DFT results

According to PBEsol, NbVO₄ (Cmmm) (remark: other calculations of this phase find no net moment) has a total magnetic moment of 1.81 μB per formula unit.
According to r2SCAN, Y2Ni4Ga3 (Cmce) has a total magnetic moment of 0.00 μB/formula unit.
At the HSE06 level, Mn₂LaGe₂N (Cmmm) shows a net moment m per formula unit of 0.00 Bohr magnetons.
At the r2SCAN level, CuPdLi₂H (P4/mmm) shows a net moment per formula unit of 0.00 μB.
According to r2SCAN, Ni₄Pd₄Fe (I4/mmm) (remark: another spin order may be lower) has a magnetic moment of 7.54 μB/formula unit.
At the r2SCAN level, SrNiGe (Pnma) shows a total spin moment per formula unit of 0.00 μB.
According to r²SCAN+U, Rh₂Cr₃O₁₂ (P2₁/c) has a total magnetic moment of 0.00 μB/formula unit.
At the r²SCAN+U+rVV10 level, BiNi3O6 (R3) shows a total magnetic moment per formula unit of 1.0 μB.
At the r2SCAN level, Ru₂AcGe₂ (Pnma) shows a net magnetic moment of 0.00 μB per formula unit.
At the r²SCAN+U level, Mg2FeTa2O8 (C2/c) shows a net moment per formula unit of 4.00 μB.
According to r²SCAN+rVV10, W₂Te₂SeS (P1̄) has a total spin moment per formula unit of 0.00 μB.
At the r2SCAN level, K₂TeF₆ (P3̄) shows a net moment m per formula unit of 0.00 Bohr magnetons.
At the r2SCAN level, AlZr₂Si₂ (P4/mbm) shows a magnetic moment of 0.00 μB/formula unit.
At the r2SCAN level, Be₁₆BC₇ (P4/mmm) shows a net magnetic moment of 0.00 μB per formula unit.
According to r2SCAN, ZnCr₂ (I4/mmm) has a magnetic moment per formula unit of 0.00 μB.
According to r2SCAN, Ba₃N (P6₃22) has a net magnetic moment of 0.00 μB per formula unit.
According to PBE, sulvanite-type Cu3TaSe4 (P-43m) has a net moment m per formula unit of 0.00 Bohr magnetons.
According to r2SCAN, Al₂Ca (P6/mmm) has a net magnetic moment of 0.00 μB per formula unit.
At the r2SCAN level, Fe3Ni (P63/mmc) shows a magnetic moment per formula unit of 9.39 μB.
According to r²SCANh, Sn₂₄Ge₇O₄₀Se (P1) has a net magnetic moment of 0.00 μB per formula unit.
According to r2SCAN, Al₄PtTb₂Si₂ (I4/mmm) (remark: 4f moments left out) has a total spin moment per formula unit of 0.00 μB.
At the r2SCAN level, ZnNi₄Fe (C2/m) shows a total magnetic moment per formula unit of 4.9 μB.
At the r²SCAN+SOC level, CoBa₂B₂O₆ (R3̄m) (remark: another spin order may be lower) shows a net moment of 3.00 μB/formula unit.
At the r2SCAN level, Y5ZrN4 (C2/m) shows a magnetic moment of 0.00 μB/formula unit.
At the r2SCAN level, PuBa₂TlF₈ (I4̄m2) shows a total magnetic moment per formula unit of 0.00 μB.
According to PBEsol, ZrSrSe₂ (P4/mmm) has a magnetic moment of 0.00 μB per formula unit.
According to PBEsol, CoRu₂PtSi₄ (Pm) has a total spin moment of 0.18 μB per formula unit.
At the PBE level, CoRuAs (P4/nmm) (remark: another spin order may be lower) shows a total magnetic moment of 1.58 μB per formula unit.
At the r2SCAN level, CuPS₃ (P4₂/mnm) shows a total spin moment of 0.00 μB/formula unit.
At the r²SCAN+rVV10 level, YbAu3 (Pmmn) (remark: the magnetic order is undecided) shows a net magnetic moment of 0.00 μB per formula unit.
At the r2SCAN level, Ni₃Mn₄LiO₁₂ (R3̄) (remark: another spin order may be lower) shows a net moment m per formula unit of 17.0 Bohr magnetons.
At the rSCAN level, C15 ZrMn2 (Fd-3m) shows a total magnetic moment per formula unit of 2.39 μB.